crystal, space group, theory, remark, result
CrHf10Sb5, "I422, No. 97", PBE, -, total magnetic moment 0.30 μB/formula unit
Y5I8, "C2/m, No. 12", r²SCAN+rVV10, -, net moment per formula unit 0.43 μB
In2MgCu2S5, "Cm, No. 8", HSE06, -, total spin moment 0.00 μB/formula unit
argyrodite Li6O5PCl, -, r2SCAN, -, magnetic moment 0.00 μB/formula unit
TlHg2AuRa4, "P4/mmm, No. 123", PBE, -, total spin moment 0.00 μB/formula unit
NiLuSi2, "Cmcm, No. 63", r2SCAN, -, magnetic moment 0.00 μB/formula unit
MoCr2Al8, C2/m, r2SCAN, -, magnetic moment 0.00 μB/formula unit
GaPtNi4Mn4, "R-3m, No. 166", r2SCAN, -, net magnetic moment 19.21 μB per formula unit
H12O2KV3F24, "R-3, No. 148", HSE06, -, net moment per formula unit 0.00 μB
Co3Ti, "R-3m, No. 166", r2SCAN, -, net moment 3.01 μB/formula unit
PtRhCu2, Fm-3m, TM, another spin order may be lower, net magnetic moment 1.26 μB per formula unit
tungsten pentafluoride, "C2/c, No. 15", r²SCAN+U+rVV10, the magnetic order is undecided, magnetic moment per formula unit 1.00 μB